DFT results

ordered ZnSb0.5As0.5 (space group Pca2_1), temperature: 600, bands: hse06, carriers: holes, doping: 19
functional: strained cells' levels (r2SCAN, without spin-orbit coupling)
hole deformation potential: 1.8 eV

C2H7IN6 (space group Pna2_1)
functional: HSE06
computed energy gap: 4.11 eV

K2 Li1 Np1 Se4 (space group P2/m), 237Np Mössbauer spectrum
functional: r2SCAN+rVV10
Np isomer shift relative to NpAl2: -12 mm/s

Gd1 Ni2 O4 (space group Fd-3m)
functional: r2SCAN
cell volume per atom: 11.7 Å³ per atom

cubic TiRu(100) deposited on tetragonal MgSiAs2(101)
functional: r2SCAN+rVV10 with HSE06 band edges
remark: this method failed a lab check: a barrier's change between two metals on one substrate
φBn: 0.83 eV
φBp: 0.93 eV

Sc2SbO (space group Pmmn)
functional: the Boltzmann equation for a metal (on r2SCAN's electron-phonon coupling, with PBEsol's spin-orbit correction)
electron λ_mfp (300 K, r2SCAN, any SOC correction applied): 5.2 nm
resistivity due to phonon scattering at 300 K, calculated with the r2SCAN functional and any correction for spin-orbit interaction: 38.97 μΩ cm
300 K resistivity of 8-nm-wide square nanowires from r2SCAN, corrected for spin-orbit interaction where applicable: 37.6 μΩ cm
electron Drude lifetime τD at T = 300 K from r2SCAN, with spin–orbit correction if any: 11.1 fs
maximum-to-minimum directional resistivity ratio: 20.64
phonon-limited resistivity along the most conductive direction at 300 K: 25.12 μΩ cm

Al1 C2 Sn1 V4 (space group P-6m2)
functional: r2SCAN
formation energy from the elements: -0.46 eV atom⁻¹

ZrSeS/WSSe vdW heterojunction
functional: HSE06 with r2SCAN's spin-orbit shift
computed Eg(bottom layer): 1.90 eV
computed Eg(top layer): 1.38 eV

rutile-type IrO2(100) deposited on cubic CaO(100)
functional: r2SCAN+rVV10 with HSE06 band edges
remark: this method failed a lab check: a barrier's change between two metals on one substrate
φBn: 4.43 eV
φBp: 0.883 eV

Co2 Fe1 Mn1 (space group Fm-3m)
functional: r2SCAN
crystal density: 8.26 g/cm3
energy above the convex hull of competing phases: 19 meV per atom
cohesive energy per atom: 4.54 eV atom⁻¹
electronic DOS g(EF): 0.39 per eV per atom

CuPt-ordered In0.5Ga0.5Sb (space group R3m)
functional: HSEsol
total magnetic moment per atom: 0.00 μB per atom

Ag3 P2 S8 Y1 (space group C2/c)
functional: r2SCAN shifted to the HSE06 gap
absorption threshold for vertical transitions at α = 1 μm⁻¹: 3.22 eV
computed absorption threshold measured from the band-gap energy: 0.22 eV
absorption threshold for vertical transitions at α = 10 μm⁻¹: 3.81 eV
α_dir(589 nm): 0.00 per μm
ideal solar cell efficiency η (thickness L = 0.5 μm, direct absorption): 2.6 %